Computed values

ordered Cd0.5Hg0.25Zn0.25Te [P-4m2, tetragonal] / GLLB-SC / hole effective mass (harmonic mean over directions) 0.145 m_0
CaGa2 [Imma, orthorhombic] / DFT (r2SCAN) / mean Ca Bader volume 14.5 Å3 / mean Ga Bader volume 24.2 Å3
Ga (elemental gallium) [R-3m, rhombohedral], -0.75% biaxial strain in the (0001) plane / PET-MAD-S 1.6 (machine-learned potential) / strain energy 0.852 meV/atom / direction-averaged in-plane stress σip (positive for tension) -0.862 GPa
LiAuF6 (lithium hexafluoroaurate) [R-3, rhombohedral], holes / r²SCAN+SOC (remark: The holes are so heavy that they may hop rather than move in bands, which the calculation assumes) / thermoelectric power (TEP) at 600 K with doping of 1e+18 per cubic centimetre 850 μV/K / thermoelectric power (TEP) at 600 K with doping of 1e+19 per cubic centimetre 651 μV/K / thermoelectric power (TEP) at 600 K with doping of 1e+20 per cubic centimetre 453 μV/K / thermoelectric power (TEP) at 600 K with doping of 1e+21 per cubic centimetre 253 μV/K
Y3Ag2Al [P4/mmm] / SCAN (remark: doubtful: it includes the strain energy of another functional's geometry) / E_form -0.44 eV atom⁻¹
film of NdZn(110) (Pm-3m) on SrAs(10-10) (P-62m) / r²SCAN+rVV10 / shortest film–substrate distance 2.55 Å / interface dipole 0.62 eV
PbHgSe2 [Amm2] / r²SCAN+rVV10 / E_form -0.28 eV atom⁻¹
Cs2PbBr6 [Fm-3m] / DFT (PBEsol) / lowest zone-centre optic mode frequency (negative when imaginary) 24.34 1/cm
Mg3MoN4 [C2/m, monoclinic], holes / HSE06+SOC / thermoelectric power (TEP) at 600 K with doping of 1e+18 per cubic centimetre 587 μV/K / thermoelectric power (TEP) at 600 K with doping of 1e+19 per cubic centimetre 390 μV/K / thermoelectric power (TEP) at 600 K with doping of 1e+20 per cubic centimetre 202 μV/K / thermoelectric power (TEP) at 600 K with doping of 1e+21 per cubic centimetre 69 μV/K
Ca2NiZn2 [Ibam, orthorhombic] / DFT (r2SCAN) / ratio of absorption cross-section to particle volume for a small sphere suspended in water at wavelengths of 400 to 700 nm 29 μm²/μm³ / ratio of absorption cross-section to particle volume for a small sphere suspended in water at wavelengths of 700 to 1350 nm 6.3 μm²/μm³
Y3PdAl5 [P-62m, hexagonal] / DFT (r2SCAN) / reflectance at a wavelength of 450 nm 52 % / reflectance at a wavelength of 550 nm 52 % / reflectance at a wavelength of 633 nm 54 % / reflectance at a wavelength of 650 nm 54 %
Sc3Ti3FeBiSb [P-62c, hexagonal] / DFT (r2SCAN) / calculated density 5.969 g/cc / ⟨dNN⟩ 2.742 Å / lattice constant a 7.352 Å / lattice parameter c 7.905 Å